First-principles data

HSE06+D3 gives S (sulfur) (C2/c) a unit cell volume of 1123 Å³ and a number of atoms in the cell of 40.

DFT-PBE gives BaVBi2 (I4/mmm) a unit cell volume (16 atoms) of 521.8 Å³ and a volume per atom of 32.61 Å³.

DFT-r2SCAN gives F24Lu4Na7Rb5 (P21) a unit cell volume of 1262 Å³ and a number of formula units Z of 2.

DFT-PBEsol predicts that SSeSn2 (P4/mmm) has a unit cell volume of 99.78 Å³, a number of formula units Z of 1 and a volume per atom of 24.95 Å³.

SevenNet-0 (machine-learned potential) predicts that HfN (P-6m2) has a unit cell volume (Z = 1) of 23.97 Å³.

r²SCAN+rVV10 predicts that BaGeO2Te (Pma2) has a unit cell volume (10 atoms) of 241.5 Å³ and a volume per atom of 24.15 Å³.

DFT-r2SCAN predicts that CaGeSn (Cmcm) has a unit cell volume (Z = 4) of 306.0 Å³.

DFT-PBEsol gives Ge2O8SiZr (Cmm2) a unit cell volume (24 atoms) of 236.5 Å³.